First-principles data

calcite LuBO3 / r2SCAN meta-GGA / net magnetic moment: 0.00 μB per formula unit